{"formula": "Na6UMo4O18", "sg": "P-1, triclinic", "xc": "DFT (r2SCAN)", "energy above hull (E_hull) [meV atom⁻¹]": 15, "cohesive energy (E_coh) [eV/atom]": 5.31, "theoretical density [g/cm^3]": 4.00, "ΔEf with SOC [eV/atom]": -2.362}
{"formula": "Tm3CuO6", "sg": "P-1, triclinic", "xc": "DFT (r2SCAN)", "remark": "4f levels left out", "energy above hull (E_hull) [meV atom⁻¹]": 20, "theoretical density [g/cm^3]": 9.05}
{"formula": "C12H15Cl2NO4", "sg": "P-1, triclinic", "xc": "r2SCAN+rVV10", "energy above hull (E_hull) [meV atom⁻¹]": 254, "cohesive energy (E_coh) [eV/atom]": 4.62, "theoretical density [g/cm^3]": 1.62}
{"formula": "TlSrPuCl6", "sg": "P-31c, trigonal", "xc": "r2SCAN+U", "energy above hull (E_hull) [meV atom⁻¹]": 51, "theoretical density [g/cm^3]": 3.97}
{"formula": "MgP", "sg": "P42/mnm, tetragonal", "xc": "DFT (r2SCAN)", "energy above hull (E_hull) [meV atom⁻¹]": 76, "cohesive energy (E_coh) [eV/atom]": 3.19, "theoretical density [g/cm^3]": 2.03}
{"formula": "MgTa2Co3Sb3", "sg": "Cc, monoclinic", "xc": "DFT (r2SCAN)", "energy above hull (E_hull) [meV atom⁻¹]": 0.0, "cohesive energy (E_coh) [eV/atom]": 4.74, "theoretical density [g/cm^3]": 9.85, "ΔEf with SOC [eV/atom]": -0.356}
{"formula": "KEuP4O12", "sg": "P21/c", "xc": "DFT (r2SCAN)", "energy above hull (E_hull) [meV atom⁻¹]": 0.0, "cohesive energy (E_coh) [eV/atom]": 5.37, "theoretical density [g/cm^3]": 3.45}
{"formula": "RbRhF4", "sg": "I4/mcm, tetragonal", "xc": "DFT (r2SCAN)", "energy above hull (E_hull) [meV atom⁻¹]": 14, "cohesive energy (E_coh) [eV/atom]": 3.87, "theoretical density [g/cm^3]": 4.72}
{"formula": "Fr2NpCl6", "sg": "Fm-3m, cubic", "xc": "r2SCAN+rVV10", "energy above hull (E_hull) [meV atom⁻¹]": 0.0, "theoretical density [g/cm^3]": 4.98, "ΔEf with SOC [eV/atom]": -2.365}
{"formula": "Ag6Se2ClF", "sg": "R3, rhombohedral", "xc": "DFT (r2SCAN)", "energy above hull (E_hull) [meV atom⁻¹]": 29, "cohesive energy (E_coh) [eV/atom]": 2.87, "theoretical density [g/cm^3]": 7.12}
{"formula": "RbKNa2S2", "sg": "P4mm, tetragonal", "xc": "r2SCAN+rVV10", "energy above hull (E_hull) [meV atom⁻¹]": 9, "cohesive energy (E_coh) [eV/atom]": 2.99, "theoretical density [g/cm^3]": 2.47}
{"formula": "NdDy3S6", "sg": "P21/m, monoclinic", "xc": "DFT (r2SCAN)", "remark": "4f levels left out", "energy above hull (E_hull) [meV atom⁻¹]": 0.0, "theoretical density [g/cm^3]": 5.78}